Computed values

Task: estimate the r2SCAN result for orthorhombic RbGeB$_{3}$O$_{7}$ in Pna2$_{1}$.
Answer: enthalpy of formation -2.40 eV atom⁻¹

Task: estimate the r2SCAN result for 15R-SiC (uniaxial strain ε = +0.8% along [1$\bar{1}$00]).
Answer: a 3.095 angstrom, unit-cell edge length c 37.74 angstrom, density 3.206 g cm⁻³, avg. NN distance r$_{NN}$ 1.887 angstrom, shortest C–neighbor distance in the first coordination shell 1.886 angstrom and first-shell C bond distance (max.) 1.894 angstrom
Experimentally, unstrained SiC (15R, R3m) has a = 3.073, c = 37.7 Å (hexagonal axes) and a density of 3.21 g/cm³.

Q: What does r2SCAN give for triclinic Ag$_{2}$PO$_{4}$ in P$\bar{1}$?
A: The C$_{44}$ is 14.5 GPa, the C$_{55}$ is 17.7 GPa, the C$_{66}$ is 22.9 GPa, the C$_{14}$ is -2.7 GPa, the C$_{15}$ is 11.2 GPa and the C$_{16}$ is -25.9 GPa.

Q: What does PET-OMat-S (machine-learned potential) give for tetragonal PdAuAgGa in I$\bar{4}$m2 (remark: doubtful: the cell is unstable against strain in DFT)?
A: The elastic stiffness coefficient c$_{11}$ is 84.77 GPa, the elastic stiffness coefficient c$_{12}$ is 165.7 GPa, the elastic stiffness coefficient c$_{13}$ is 105.8 GPa, the elastic stiffness coefficient c$_{33}$ is 145.1 GPa and the elastic stiffness coefficient c$_{44}$ is 22.83 GPa.

Task: estimate the r2SCAN result for orthorhombic Fe$_{5}$Pt$_{6}$Ga in Immm.
Answer: cell volume per atom 14.1 Å^3/atom

Task: estimate the HSE06 result for Cu2SnSe2S in Cc.
Answer: calculated E$_{g}$ 0.36 eV

Q: What does r2SCAN give for orthorhombic CaRhZn in Pnma?
A: The NN Rh–Zn separation is 2.54 angstrom and the NN Ca–Rh separation is 2.99 angstrom.

Task: estimate the r2SCAN result for VCr2Pt9 in P4/mmm.
Answer: bulk modulus B$_{0}$ 244 GPa